Calculated properties

At the r²SCAN+rVV10 level, Fm-3m MgO(100) on P-6m2 InSe(0001) shows a work of separation of 0.30 J/m², a shortest distance across of 3.21 Å and an interface dipole of 0.02 eV.
According to r2SCAN meta-GGA, Ti₅VSb₂ in P4̄m2, tetragonal (remark: With all its spins parallel, the crystal lies 36 meV per spin above this order in r2SCAN, which is far less than in the model. So its spins don't follow the model, and none of these values can be relied on) has a mean spins with what they induce (V) of 3.06 μB.
At the r2SCAN meta-GGA level, Sc₄C₂BiS in P6̄m2, hexagonal shows a theoretical band gap with spin-orbit coupling of 0.00 eV.
At the DFT-LDA level, Sn4S5Se2Te in P3m1 (-2.25% uniaxial strain along [11-20]) shows a density of states within about 0.4 eV of the Fermi level of 0.162 states/eV per atom.
According to r2SCAN meta-GGA, Ag3Mg2P5O16 in P2/c has a field gradient Vzz (Mg) of 0.79 ×10²¹ V/m², a field gradient's asymmetry (Mg) of 0.30, a quadrupole coupling size (Mg) of 3.81 MHz and a highest NQR line (Mg) of 1.12 MHz.
According to r2SCAN meta-GGA, Ni3PtZn4 in Pmmm has a states at Fermi level with spin-orbit coupling of 0.27 per eV per atom and a cohesive energy with spin-orbit coupling of 3.42 eV/atom.
At the r²SCAN+U level, PaV(PO₄)₂ in P3̄m1, trigonal shows a sizes of spin moments (with spin-orbit coupling, Pa) of 0.88 μB and a sizes of spin moments (with spin-orbit coupling, V) of 2.20 μB.
According to r2SCAN meta-GGA, PdAl3 in Pnma has a permittivity at 633 nm (ε1) of 0.62 and a permittivity at 633 nm (ε2) of 27.
According to HSE06 hybrid DFT, Rb₂SCl₆ in Fm3̄m, cubic (+1% axial strain along [111] at fixed cross-section) has a theoretical smallest direct gap of 3.095 eV.
At the r2SCAN meta-GGA level, SnTaNbO₆ in P3̄1c, trigonal shows a hole mass (in the ab plane) of 0.67 m_e and a hole mass (along c) of 0.57 m_e.
At the r²SCAN+D3(BJ)-ATM level, Na₂La₂Se₃S in Cm, monoclinic (remark: doubtful: it includes the strain energy of another functional's geometry) shows an energy of mixing from NaLaSe2 and NaLaS2 in the R-3m structure of 3.235 meV/atom.
At the DFT (PBEsol) level, Zn6S2TeSe3 in P1 shows a lowest optical phonon at the zone centre (negative if imaginary) of 54.25 cm⁻¹, a mean electronic relative permittivity of 7.330 and a long-wavelength refractive index (mean over directions) of 2.707.